Simulation summary

When Mo2RhPt6 in C2/m is calculated with r2SCAN, the ΔHf is -0.29 eV atom⁻¹. When MgPd3B in Cm, No. 8 is calculated with r2SCAN, the ΔHf is -0.48 eV atom⁻¹. We ran PET-OMat-S (machine-learned potential) on HfTa2NbC3 in R3m, No. 160 and found that its ΔHf is -0.65 eV atom⁻¹. We ran HSE06 on LaYNiCu in Amm2, No. 38 (remark: doubtful: it includes the strain energy of another functional's geometry) and found that its ΔHf is -0.27 eV atom⁻¹. When Ca3CrN4 in Pnma, No. 62 is calculated with r2SCAN, the ΔHf is -1.11 eV atom⁻¹. We ran r2SCAN on ZnZrO3 in P21 and found that its ΔHf is -2.85 eV atom⁻¹. We ran r2SCAN on SrCaCuGe2Si in Fmmm, No. 69 and found that its ΔHf is -0.57 eV atom⁻¹. We ran PBEsol on K2Se2P2TeS in P1, No. 1 and found that its ΔHf is -0.48 eV atom⁻¹.